DFT results

hexagonal Pt3 W1 (space group P6_3/mmc, hexagonal) by DFT (r2SCAN) => DOS near E_F (about ±0.4 eV) 0.568 states/eV per atom
rhombohedral Ba1 Mg1 Pd1 Zn1 (space group R3m, rhombohedral), cadmium at the magnesium position, 1 out of 8 by DFT (PBEsol) => DOS near E_F (about ±0.4 eV) 0.545 states/eV per atom
UOsGa5 (space group P4/mmm) by PBEsol+SOC => DOS near E_F (about ±0.4 eV) 0.829 states/eV per atom, highest spin magnetic moment among all atomic sites 1.168 Bohr magnetons, maximum absolute site-resolved orbital moment m_orb 1.257 Bohr magnetons
orthorhombic Al2 Pd5 Y1 (space group Fmmm, orthorhombic), gallium at the aluminum position, 1 out of 8 by DFT (PBEsol) (remark: doubtful) => DOS near E_F (about ±0.4 eV) 0.262 states/eV per atom